Ba2Ag3GaSn4 [P-4m2], In substituting for Ag (4-fold site), 1 in 12 by SG4 → electronic density of states near the Fermi level (within about 0.4 eV) 0.380 states/eV per atom
LiGaO2 [P2_12_12_1] by r²SCAN → bulk modulus 94 GPa
Pb0.5Sr0.5TiO3/BiSc0.75Al0.25O3, coherently strained to (001)-oriented BiSc0.75Al0.25O3 by a dielectric-dependent hybrid + spin-orbit coupling → ΔE_v (Pb0.5Sr0.5TiO3 relative to BiSc0.75Al0.25O3) 0.230 eV, calculated band gap E_g of Pb0.5Sr0.5TiO3 2.606 eV, calculated band gap E_g of BiSc0.75Al0.25O3 3.303 eV
La2B4O9 [P-1] by r²SCAN → nearest-neighbour bond length d(B–O) 1.37 angstrom, nearest-neighbour bond length d(La–O) 2.39 angstrom
Ca2AgGeSi2 [Fmmm] by r²SCAN → reflectance at 450 nm 48 %, reflectance at 550 nm 44 %, reflectance at 633 nm 41 %, reflectance at 650 nm 41 %
Fe5Co3 [Im-3m] by r²SCAN → bulk modulus 206 GPa
Nb6Mo [C2/m] by r²SCAN → spectral extent of optical hyperbolicity 0.00 eV, mean imaginary part of the interband dielectric function from 800 to 2500 nm 30
CaAg2Zn [Cmcm] by r²SCAN → orbital-resolved DOS at E_F for Ca 3d (eV⁻¹ per Ca atom) 0.45, orbital-resolved DOS at E_F for Ag 4d (eV⁻¹ per Ag atom) 0.034, orbital-resolved DOS at E_F for Zn 3d (eV⁻¹ per Zn atom) 0.005
Li4SnVO6 [C2] by r²SCAN+U → electron effective mass along a direction 4° from [100] 2.7 m0, electron effective mass at 4° from the normal to the ab plane 9.9 m0, electron m* (∥ b) 47 m0
LaCuOSe [P4/nmm], nitrogen-on-oxygen substitution by DD-RSH-CAM → acceptor level (0/-) above E_v 0.04 eV, acceptor level (0/-) below E_c 3.26 eV
BaMn2O(PO4)2 [C2], T = 300 K by r²SCAN+U → median heat-carrier speed in the least thermally conductive direction 1.4 km s⁻¹, median phonon lifetime (heat-carrying modes, minimum-κ direction) 6.9 ps
Pb (111) on Sr-terminated SrVO3 (001) by r²SCAN+rVV10 → W_sep 0.62 J m-2, min(W_sep, 2γ_metal) 0.62 J m-2, Young–Dupré contact angle 71 °
AgAl5S8 [F-43m] by r²SCAN → 11 component of the elastic stiffness tensor in Voigt notation 118 GPa, 12 component of the elastic stiffness tensor in Voigt notation 78.9 GPa, 44 component of the elastic stiffness tensor in Voigt notation 55.5 GPa
Rb2NiTiS4 [P-1] by r²SCAN+rVV10 → total magnetic moment per atom 0.00 μB/atom
ScZr2Al [Cmcm] by r²SCAN → orbital-resolved DOS at E_F for Sc 3d (eV⁻¹ per Sc atom) 0.94, orbital-resolved DOS at E_F for Zr 4d (eV⁻¹ per Zr atom) 1.31, orbital-resolved DOS at E_F for Al 3p (eV⁻¹ per Al atom) 0.25
AuGeSb [P3m1] by HSE06 → min. optical phonon freq. at Γ (imag. as negative) 91.93 cm^-1
Cu2CdO4 [I4_1/amd] by r²SCAN+U → volume 12.2 Å³/atom
Y2Co3Al9 [Cmcm] by r²SCAN → unscreened plasma energy of the conduction electrons 2.85 eV, minimum unscreened plasma energy over polarizations 2.05 eV, ħω of the lowest plasmon 16.64 eV, fraction of incident sunlight absorbed by an opaque specimen 49 %, fraction of daylight transmitted by a 10-nm-thick film 18 %, spectral extent of optical hyperbolicity 0.00 eV
a-Si–O (92 at.% Si and 8 at.% O, 2.261 g/cm3) by r²SCAN+rVV10 (remark: a learned potential made the glass) → 300 K min. thermal conductivity (Cahill-Pohl) 1.0 W/(m·K), Cahill-Pohl minimum thermal conductivity at high temperature 1.3 W/(m·K), longitudinal wave velocity 7.59 km s⁻¹, transverse acoustic velocity 4.47 km s⁻¹
C28H20Cl6N4 [P-1] by r²SCAN+rVV10 → electron effective mass m_n* (density of states) 3.1 m0, N_c at 300 K 1.4e+20 cm^-3, splitting between the lowest and second-lowest conduction bands 0.56 eV, effective mass of a hole (m*_h) 1.3 m0, valence band DOS mass 4.6 m0, valence band effective density of states N_v at 300 K 2.5e+20 cm^-3
Ni3PtSi4 [Pm] by r²SCAN → C_abs/V of a small sphere in water (400–700 nm) 13 μm²/μm³, C_abs/V of a small sphere in water (700–1350 nm) 7.2 μm²/μm³
Sc3Cu4Ge4 [Immm] by r²SCAN → maximum phonon energy 35 meV
Hf5MnSb2 [I4/mcm], 121Sb Mössbauer spectrum by r²SCAN → Sb isomer shift δ (vs. InSb) 2.24 mm/s, signed quadrupole coupling constant (QCC) of Sb -6.33 mm/s, electric field gradient V_zz at Sb 14.4 ×10²¹ V/m², η_Q(Sb) 0.82
Hf6Re2WPt3 [Cmmm] by GGA-PBEsol → calculated band gap 0.00 eV
Y4ZnSe3 [I4/mmm] by r²SCAN → (ρλ)_max (worst transport axis) 42.7 ×10⁻¹⁶ Ω m²
CoP4O12 [P2_1] by r²SCAN+U shifted to the HSE06 gap → calculated excess of the optical onset over the energy gap 0.00 eV, direct optical absorption onset E_onset at 10 μm⁻¹ 1.41 eV, α_dir(589 nm) 3.2 per μm, ideal solar cell efficiency for a 0.5 μm thick absorber with direct absorption only 33.0 %
C20H17GeN [P-1] by r²SCAN+rVV10 → effective mass of electrons at an angle of 3° to the normal of the (100) plane 1.4 m0, m_e* (13° from [001]) 3.3 m0, effective electron mass at 14° to the b* axis 7.0 m0
LaNi5Ga2 [Immm] by r²SCAN → volume 14.6 Å³/atom
Rb2ZnAsH [P21/m], neutral Rb vacancy (17-fold site), 30-atom cell by r²SCAN+D4 → net spin magnetic moment per cell 1 μ_B, maximum local spin moment 0.114 μ_B
amorphous Ga1O1.09N0.27 on InP by r²SCAN with hybrid band edges (remark: a learned potential made the glass; this method failed its lab check) → electron barrier height 0.614 eV, hole barrier height 1.69 eV
BaRhIrSn2 [P4/nmm] by r²SCAN → a 4.678 angstrom, lattice parameter c 10.69 angstrom, ρ 9.513 g cm⁻³, mean distance to the closest neighbouring atom 2.850 angstrom
Cr2Mn2Fe2GeSi [P-4m2] by r²SCAN → density of states at the Fermi energy 0.68 per eV per atom